According to PBE0, an Al vacancy neighboring a Mg atom occupying an Al lattice site in AlN (remark: Mg_Al–v_Al(+2) can rearrange into a lower defect; the host may rearrange around Mg_Al–v_Al(+2); Mg_Al–v_Al can rearrange into a lower defect) has a metastable (+/2+) charge transition level above the VBM of 0.77 eV.

At the DFT-HSE06 level, a H interstitial neighboring a F interstitial in monoclinic HfO2 (remark: F_i–H_i can rearrange into a lower defect) shows a metastable (−/0) charge transition level above the VBM of 5.57 eV, a metastable (−/0) charge transition level below the CBM of 0.11 eV, a metastable (2−/−) charge transition level above the VBM of 3.32 eV and a metastable (2−/−) charge transition level below the CBM of 2.37 eV.

According to DFT-HSE06, Zr on Y's site next to Zr on Y's site in cubic Y2O3 [Ia-3] has a metastable (+/2+) charge transition level above the VBM of 4.87 eV, a metastable (+/2+) charge transition level below the CBM of 0.79 eV, a metastable (0/+) charge transition level above the VBM of 4.79 eV and a metastable (0/+) charge transition level below the CBM of 0.87 eV.

According to DFT-HSE06, a N atom occupying a Se lattice site neighboring a N atom occupying a Se lattice site in ZnSe has a metastable (2−/−) charge transition level above the VBM of 0.76 eV and a metastable (2−/−) charge transition level below the CBM of 1.65 eV.